With HSEsol, we obtain for Ag16Mg7PtSi8Se32 (P-42m) a magnetization M of 0.00 μB/atom.
With r²SCAN+rVV10, we obtain for Si2S3 (R-3m) (on the lattice of Ge2S3) a frequency of the lowest Γ-point optical mode (negative values denote imaginary frequencies) of 108.3 cm^-1.
With r²SCAN, we obtain for YAu2InGa (P4/nmm) (remark: metallic, and in good metals electrons carry most of the heat) a Pugh's ratio B/G of 3.90, a vl of 3.57 km/s, a transverse acoustic velocity of 1.56 km/s, a Debye-averaged speed of sound of 1.76 km/s, a Debye temperature (ΘD) of 190 K and a minimum lattice contribution to the thermal conductivity of 0.49 W/(m·K).
Calculations on TlGaF6 (R-3) with PET-MAD-S 1.6 (machine-learned potential) yield a cell volume per atom of 13.3 Å^3/atom.
With HSE06+SOC, we obtain for the Ge/In0.0625Ga0.9375P0.6875Sb0.3125 heterojunction grown on Ge(110) an Ev(Ge) - Ev(In0.0625Ga0.9375P0.6875Sb0.3125) of 0.391 eV and a calculated energy gap of Ge of 0.716 eV.
Calculations on GaSnBiTe (R3m) with r²SCAN+rVV10 yield a CIE 1976 lightness of 71, a CIELAB a* of 1, a color parameter b* of -3 and a chroma C* of 3.
Calculations on PbTe3 (P4/mmm) with r²SCAN+rVV10 yield a C11 of 75.3 GPa, a C12 of 59.3 GPa, a C13 of 15.2 GPa, a C33 of 114 GPa, a C44 of 2.6 GPa and a C66 of 47.1 GPa.
Calculations on Gd3AsO7 (C2221) with GGA-PBEsol yield a ΔHf of -2.96 eV atom⁻¹.